Formula  Symmetry  Case  Method  Remark  Result
ScZrV2P2  I4mm, tetragonal  -  PET-OMAD-S (machine-learned potential)  -  wavenumber of the lowest-lying optical phonon at the Brillouin zone centre (negative if imaginary) 166.2 cm⁻¹
InGa3NAs3  Pm, monoclinic  -  r2SCAN meta-GGA  -  wavenumber of the lowest-lying optical phonon at the Brillouin zone centre (negative if imaginary) 58.55 cm⁻¹
tetragonal scheelite BVO  -  -  DFT (PBEsol)  -  wavenumber of the lowest-lying optical phonon at the Brillouin zone centre (negative if imaginary) 69.78 cm⁻¹
MgNb2O6 (magnesium niobate)  C2/m, monoclinic  -  SevenNet-0 (machine-learned potential)  -  wavenumber of the lowest-lying optical phonon at the Brillouin zone centre (negative if imaginary) -68.20 cm⁻¹
Ti2TaW5  C2/m  +1.5% biaxial strain in the (001) plane  EAM (force field)  -  wavenumber of the lowest-lying optical phonon at the Brillouin zone centre (negative if imaginary) 96.04 cm⁻¹
MgYCu2  Fm-3m, cubic  -  PET-OMat-S (machine-learned potential)  -  wavenumber of the lowest-lying optical phonon at the Brillouin zone centre (negative if imaginary) 77.01 cm⁻¹
Y2PtAg  Amm2, orthorhombic  -  PET-OMAD-S (machine-learned potential)  -  wavenumber of the lowest-lying optical phonon at the Brillouin zone centre (negative if imaginary) 85.38 cm⁻¹
RbK2ReO4  I-4, tetragonal  (001)-plane biaxial strain: -1.6%  SevenNet-0 (machine-learned potential)  -  wavenumber of the lowest-lying optical phonon at the Brillouin zone centre (negative if imaginary) 53.40 cm⁻¹
AuSnSb  P3m1, trigonal  -  HSE06 hybrid DFT  -  wavenumber of the lowest-lying optical phonon at the Brillouin zone centre (negative if imaginary) 84.42 cm⁻¹
NaAgCdGeO4  I-4, tetragonal  -  SevenNet-l3i5 (machine-learned potential)  -  wavenumber of the lowest-lying optical phonon at the Brillouin zone centre (negative if imaginary) 49.38 cm⁻¹
RbK2TlBr4  P2/m, monoclinic  with the lattice vectors of RbK2TlCl4  r2SCAN meta-GGA  -  wavenumber of the lowest-lying optical phonon at the Brillouin zone centre (negative if imaginary) 19.68 cm⁻¹; average high-frequency dielectric constant 3.077; direction-averaged n(0) 1.754
CsCo2P2  I4/mmm, tetragonal  +1.6% strain applied along the [001] axis  r2SCAN meta-GGA  -  wavenumber of the lowest-lying optical phonon at the Brillouin zone centre (negative if imaginary) 69.38 cm⁻¹
B4N2AsP  Pm, monoclinic  external pressure of 1.5 GPa  SevenNet-0 (machine-learned potential)  doubtful: it relaxed to a cell whose proportions differ from the given one's by over 8%  wavenumber of the lowest-lying optical phonon at the Brillouin zone centre (negative if imaginary) 195.6 cm⁻¹
Cd4ZnS2Te3  R3m  -  Stillinger-Weber (force field)  -  wavenumber of the lowest-lying optical phonon at the Brillouin zone centre (negative if imaginary) 34.14 cm⁻¹
NiCu7  Fm-3m, cubic  -  DFT (PBEsol)  -  wavenumber of the lowest-lying optical phonon at the Brillouin zone centre (negative if imaginary) 124.4 cm⁻¹; electron-phonon interaction constant lambda 0.089; electron mean free path at 300 K 38.81 nm
MgCdPt2In2  P-4m2, tetragonal  -  DFT (PBEsol)  -  wavenumber of the lowest-lying optical phonon at the Brillouin zone centre (negative if imaginary) 72.53 cm⁻¹
HfTi2O6  Cm, monoclinic  -  r2SCAN meta-GGA  -  wavenumber of the lowest-lying optical phonon at the Brillouin zone centre (negative if imaginary) -104.5 cm⁻¹; average high-frequency dielectric constant 5.495; direction-averaged n(0) 2.344
TiNi5  Cmmm  -2% uniaxial strain along [001]  HSE06 hybrid DFT  -  wavenumber of the lowest-lying optical phonon at the Brillouin zone centre (negative if imaginary) 162.9 cm⁻¹
MgPdNiIn  F-43m  -  SOGGA11  -  wavenumber of the lowest-lying optical phonon at the Brillouin zone centre (negative if imaginary) 105.5 cm⁻¹
TaPt6Sn  P4/mmm, tetragonal  -  r2SCAN meta-GGA  -  wavenumber of the lowest-lying optical phonon at the Brillouin zone centre (negative if imaginary) 54.39 cm⁻¹
Ca2MgS3  P-3m1, trigonal  -  r2SCAN meta-GGA  -  wavenumber of the lowest-lying optical phonon at the Brillouin zone centre (negative if imaginary) 128.1 cm⁻¹; average high-frequency dielectric constant 4.748; direction-averaged n(0) 2.179; optical birefringence (extraordinary minus ordinary) 0.005
GaAs (gallium(III) arsenide)  P42/mnm, tetragonal  (001)-plane biaxial strain: +1.2%  PET-OMat-S (machine-learned potential)  -  wavenumber of the lowest-lying optical phonon at the Brillouin zone centre (negative if imaginary) 29.37 cm⁻¹
Ca2InSbO6  C2/m  -  MACE-MPA-0 (machine-learned potential)  -  wavenumber of the lowest-lying optical phonon at the Brillouin zone centre (negative if imaginary) 47.92 cm⁻¹
K2HfCl4Br2  I4/m, tetragonal  with the lattice vectors of Rb2HfCl4Br2  DFT (PBEsol)  -  wavenumber of the lowest-lying optical phonon at the Brillouin zone centre (negative if imaginary) 22.20 cm⁻¹; average high-frequency dielectric constant 2.991; direction-averaged n(0) 1.730; optical birefringence (extraordinary minus ordinary) 0.047
Zr2TaSiC4  P3m1, trigonal  +3% (11-20) biaxial strain, out-of-plane dimension fixed  DFT (PBEsol)  -  wavenumber of the lowest-lying optical phonon at the Brillouin zone centre (negative if imaginary) 56.33 cm⁻¹
Au2CdSnSeSTe2  Cm, monoclinic  -  PET-MAD-S 1.6 (machine-learned potential)  -  wavenumber of the lowest-lying optical phonon at the Brillouin zone centre (negative if imaginary) -31.13 cm⁻¹
alpha-tetraphosphorus pentasulfide  -  -  rVV10  -  wavenumber of the lowest-lying optical phonon at the Brillouin zone centre (negative if imaginary) 32.62 cm⁻¹
L10 VPt  -  (001)-plane biaxial strain: +1%  HSE12s+SOC  -  wavenumber of the lowest-lying optical phonon at the Brillouin zone centre (negative if imaginary) 177.3 cm⁻¹
Cu2CdPbS2Te2  Fmm2  at 2 GPa  DFT (PBEsol)  -  wavenumber of the lowest-lying optical phonon at the Brillouin zone centre (negative if imaginary) 42.09 cm⁻¹
Sr2Bi2O7  Imma  -2.4% uniaxial strain along [001], other dimensions held  DFT (PBEsol)  -  wavenumber of the lowest-lying optical phonon at the Brillouin zone centre (negative if imaginary) 39.57 cm⁻¹
SrLiZn  P4/nmm, tetragonal  -  PET-OMat-S (machine-learned potential)  -  wavenumber of the lowest-lying optical phonon at the Brillouin zone centre (negative if imaginary) 68.49 cm⁻¹
AlNiP  P-6m2, hexagonal  -  DFT (PBEsol)  -  wavenumber of the lowest-lying optical phonon at the Brillouin zone centre (negative if imaginary) 126.6 cm⁻¹